Calculated properties

rock-salt YS [Fm-3m] / PET-OMAD-S (machine-learned potential) / coefficient of linear expansion at room temperature averaged over the three principal axes 11.72 10⁻⁶/K / Grüneisen parameter at room temperature 1.818 / isobaric heat capacity at room temperature 46.44 J/(mol K) / standard entropy at 298.15 K 58.56 J/(mol K)